formula & space group & method & result \\
\hline
Bi2GeI2 & #166 & optB86b-vdW & cell volume V (hexagonal axes) 552.2 Å³; number of atoms in the cell 15 \\
sederholmite (nickel(II) selenide) & - & PET-OMat-S (machine-learned potential) & volume of the conventional unit cell (Z = 2) 61.57 Å³; volume per atom 15.39 Å³ \\
Te2Se & P2/c & r2SCANh & cell volume V 218.7 Å³; number of formula units Z 2; volume per atom 36.45 Å³ \\
Ni2Ir2GeSi & #99 & MACE-MPA-0 (machine-learned potential) & unit cell volume 76.93 Å³; number of formula units Z 1 \\
In4Sr3O9 & #146 & r2SCAN meta-GGA & unit cell volume (hexagonal axes, 48 atoms) 705.1 Å³; volume per atom 14.69 Å³ \\
FeAsP & P2/m & SCAN+rVV10 & volume of the conventional unit cell (Z = 2) 80.96 Å³ \\
Cs & Im-3m & DFT (PBEsol) & unit-cell volume 216.7 Å³; number of atoms in the cell 2 \\
AgGeI3 & #182 & r2SCAN+rVV10 & conventional cell volume (Z = 2) 326.4 Å³ \\
BiAlPd4Y4 & #83 & DFT (PBE) & cell volume (Z = 1) 224.1 Å³ \\
ZnAl5Y4 & #38 & PET-MAD-S 1.6 (machine-learned potential) & unit-cell volume 449.1 Å³; number of atoms in the cell 20 \\
CuNb8Ti2 & #139 & r2SCAN meta-GGA & volume of the conventional unit cell 379.3 Å³; number of atoms in the cell 22 \\
Sc3Th & #221 & r2SCAN meta-GGA & unit cell volume (Z = 1) 106.3 Å³ \\
tetradymite-type Sb2Te2Se & - & optB88-vdW & unit cell volume (hexagonal axes) 475.1 Å³; number of formula units Z 3 \\
ZnHgSe2 & #31 & r2SCAN+rVV10 & unit cell volume 203.4 Å³; number of atoms in the cell 8 \\
Ac2MgAuO6 & C2/m & r2SCAN meta-GGA & volume of the unit cell 271.8 Å³; number of formula units Z 2 \\
CrNaK3Cl6 & #166 & r2SCAN meta-GGA & volume of the unit cell (hexagonal axes) 950.4 Å³; number of atoms in the cell 33 \\